Formula; Space group; Theory; Result; experiment
FrMnAs; P4/nmm; r²SCAN with spin–orbit coupling; "magnetic anisotropy constant 0.56 MJ/m³; magnetic anisotropy energy 0.31 meV per magnetic atom"; -
CrZrTiO6; #102; r²SCAN with spin–orbit coupling; "magnetic anisotropy constant 0.13 MJ/m³; magnetic anisotropy energy 0.077 meV per magnetic atom; magnetic anisotropy field 1.3 T; magnetic hardness parameter 1.67; bound on the energy product 11 kJ/m³; spin magnetisation 0.24 T"; -
BiCrSnO6; P42nm; r²SCAN with spin–orbit coupling; "magnetic anisotropy constant -0.084 MJ/m³; magnetic anisotropy energy -0.056 meV per magnetic atom"; -
CoPt; Pmma; r²SCAN with spin–orbit coupling; "magnetic anisotropy constant 6.06 MJ/m³; magnetic anisotropy energy 1.0 meV per magnetic atom; magnetic anisotropy field 14 T; magnetic hardness parameter 2.49; bound on the energy product 245 kJ/m³; spin magnetisation 1.11 T"; CoPt (L1_0, P4/mmm): magnetic anisotropy constant = 4.9 MJ/m³ (298 K), saturation magnetisation = 1.01 T
Rb2CuF6; #139; r²SCAN with spin–orbit coupling; "magnetic anisotropy constant -0.22 MJ/m³; magnetic anisotropy energy -0.21 meV per magnetic atom"; -
VSeS; #166; r²SCAN with spin–orbit coupling; "magnetic anisotropy constant -1.28 MJ/m³; magnetic anisotropy energy -0.46 meV per magnetic atom; spin magnetisation 0.21 T"; -
ScZrVNi3; #160; r²SCAN with spin–orbit coupling; "magnetic anisotropy constant 0.39 MJ/m³; magnetic anisotropy energy 0.21 meV per magnetic atom; magnetic anisotropy field 4.7 T; magnetic hardness parameter 3.34; bound on the energy product 9 kJ/m³; spin magnetisation 0.21 T"; -
Li5MnO4; #2; r²SCAN with spin–orbit coupling; "magnetic anisotropy constant 1.05 MJ/m³; magnetic anisotropy energy 0.56 meV per magnetic atom"; -
Hf3FeZn2; Cmmm; r²SCAN with spin–orbit coupling; "magnetic anisotropy constant 0.77 MJ/m³; magnetic anisotropy energy 0.50 meV per magnetic atom"; -
MgCoGa; #74; r²SCAN with spin–orbit coupling; "magnetic anisotropy constant 0.57 MJ/m³; magnetic anisotropy energy 0.16 meV per magnetic atom; magnetic anisotropy field 3.9 T; magnetic hardness parameter 2.28; bound on the energy product 28 kJ/m³; spin magnetisation 0.37 T"; -
Hf2ZrCo3; Cmmm; r²SCAN with spin–orbit coupling; "magnetic anisotropy constant 0.21 MJ/m³; magnetic anisotropy energy 0.042 meV per magnetic atom; spin magnetisation 0.34 T"; -
CsMnTe2; #12; r²SCAN with spin–orbit coupling; "magnetic anisotropy constant 0.71 MJ/m³; magnetic anisotropy energy 0.61 meV per magnetic atom"; -
YMnGe; P4/nmm; r²SCAN with spin–orbit coupling; "magnetic anisotropy constant 0.54 MJ/m³; magnetic anisotropy energy 0.20 meV per magnetic atom"; -
LuMn2Ge2; #139; r²SCAN with spin–orbit coupling; "magnetic anisotropy constant 0.57 MJ/m³; magnetic anisotropy energy 0.15 meV per magnetic atom"; -
NiPd6Pt2; #12; r²SCAN with spin–orbit coupling; "magnetic anisotropy constant 2.96 MJ/m³; magnetic anisotropy energy 2.4 meV per magnetic atom; magnetic anisotropy field 24 T; magnetic hardness parameter 6.13; bound on the energy product 20 kJ/m³; spin magnetisation 0.31 T"; -
Nb4FeC2; Cmcm; r²SCAN with spin–orbit coupling; "magnetic anisotropy constant 0.37 MJ/m³; magnetic anisotropy energy 0.22 meV per magnetic atom; magnetic anisotropy field 4.4 T; magnetic hardness parameter 3.24; bound on the energy product 9 kJ/m³; spin magnetisation 0.21 T"; -
VTe3; #63; r²SCAN with spin–orbit coupling; "magnetic anisotropy constant 1.05 MJ/m³; magnetic anisotropy energy 0.66 meV per magnetic atom"; -
Ta4FeGa; P4/mcc; r²SCAN with spin–orbit coupling; "magnetic anisotropy constant -4.66 MJ/m³; magnetic anisotropy energy -2.9 meV per magnetic atom"; -
Mn2PdAu2; C2/m; r²SCAN with spin–orbit coupling; magnetic anisotropy constant 0.70 MJ/m³; -
Sc5Mn2C7; #65; r²SCAN with spin–orbit coupling; "magnetic anisotropy constant 0.075 MJ/m³; magnetic anisotropy energy 0.039 meV per magnetic atom"; -
Fe4NiIr7; P-3m1; r²SCAN with spin–orbit coupling; "magnetic anisotropy constant 12.3 MJ/m³; magnetic anisotropy energy 2.5 meV per magnetic atom; spin magnetisation 0.08 T"; -
KLi2PbF8; #2; r²SCAN with spin–orbit coupling; "magnetic anisotropy constant 0.015 MJ/m³; magnetic anisotropy energy 0.0078 meV per magnetic atom; spin magnetisation 0.07 T"; -
BaMn2V2O8; #142; r²SCAN with spin–orbit coupling; "magnetic anisotropy constant -0.053 MJ/m³; magnetic anisotropy energy -0.029 meV per magnetic atom"; -
MnZnSn4; #140; r²SCAN with spin–orbit coupling; "magnetic anisotropy constant 0.62 MJ/m³; magnetic anisotropy energy 0.52 meV per magnetic atom"; -